r2SCAN meta-GGA run on Y2Co3 (space group Immm, No. 71) finished: mean Y Bader volume = 16.2 Å^3, mean Co Bader volume = 19.1 Å^3
r2SCAN+rVV10 run on C14H18Fe (space group P-1, No. 2) finished: minimum C–H interatomic distance = 1.09 angstrom, nearest-neighbour spacing d(C–C) = 1.44 angstrom, minimum Fe–C interatomic distance = 2.02 angstrom
r2SCAN meta-GGA run on Sc3Au2Zn4 (space group C2/m) finished: interband part of Im ε(ω) at a photon energy of 3 eV = 8.6, interband part of Im ε(ω) at a photon energy of 5 eV = 9.8
r2SCAN meta-GGA run on ZrW5Mo6 (space group Immm, No. 71) finished: resistivity–mean free path product along the worst axis = 11.7 ×10⁻¹⁶ Ω m²
r2SCAN+U run on Sr2UPuO6 (space group P21/c) finished: energy separation between the spin-up and spin-down valence band maxima = 2.54 eV, E_CBM(opposite spin) − E_CBM = 0.36 eV
r2SCAN+rVV10 run on La6P2Te3S (space group C2/m, No. 12) finished: unscreened Drude plasma frequency ħω_p = 2.91 eV, smallest principal Drude plasma energy ħω_p = 2.24 eV, energy of the lowest plasmon mode = 1.65 eV, width Δ(ħω) of the transparency band above the plasmon = 0.00 eV, solar absorptance of an opaque sample = 60 %, visible light transmission (VLT) through a 10 nm film = 70 %
HSE06 hybrid DFT run on tin-oxygen glass (33.3 at.% Sn and 66.7 at.% O), Si_Sn defect (remark: this method missed its lab check; a learned potential made the glass; often inside a band) finished: trap level σ over sites (vertical transition +1 → 0, energies from E_v) = 0.48 eV
r2SCAN meta-GGA run on Sc5AsS4 (space group Immm, No. 71) finished: incompressibility = 102 GPa